[HSE06] triclinic C22H18CuLu2N2O18 (01-2) (space group #2), 2 H termination above H (out of HO), a half-occupied layer of C, O (out of HO), O and C3H, from the bulk band edges: valence band maximum below the vacuum level = 6.85 eV
[r2SCAN+D3(BJ)] orthorhombic AgCsKSb (110) (space group #40), 12.8 Å slab: valence band maximum below the vacuum level = 2.71 eV
[rVV10] monoclinic CdPSSe2 (space group #12), two-dimensional (2D) nanosheet, N = 2 layers: valence band maximum below the vacuum level = 5.83 eV
[r2SCAN+rVV10] cubic Ba4P4Ti (110) (space group #218), Ba (out of BaP) termination above P, Ba, Ba2TiP2, P, Ba, P, BaP, TiP, Ba, BaP and BaP, from the bulk band edges: valence band maximum below the vacuum level = 2.59 eV
[HSE06] tetragonal CdHg2MgSe4 (001) (space group #121), a half-occupied layer of Hg termination above 2 Se, from the bulk band edges: valence band maximum below the vacuum level = 6.04 eV
[HSE06] cubic AlIrMnNb (110) (space group #216), 8.6 Å slab: valence band maximum below the vacuum level = 4.92 eV
[r2SCAN+rVV10] orthorhombic CuLaTe2 (101) (space group #62): valence band maximum below the vacuum level = 5.01 eV
[r2SCAN+rVV10] triclinic C9H7BrCuN3O2 (110) (space group #2), CuH termination above H, from the bulk band edges: valence band maximum below the vacuum level = 4.66 eV
[r2SCAN] monoclinic N4W2Zr (010) (space group #9): valence band maximum below the vacuum level = 5.04 eV
[r2SCAN] orthorhombic LaO12Y7 (011) (space group #24), O termination above LaO, from the bulk band edges: valence band maximum below the vacuum level = 4.82 eV
[HSE06] ZrCuSiAs-type AsLaOZn (100), AsLaOZn termination above AsLaOZn, from the bulk band edges: valence band maximum below the vacuum level = 3.94 eV
[r2SCAN] trigonal Al2O9V4 (01-12) (space group #165): valence band maximum below the vacuum level = 4.07 eV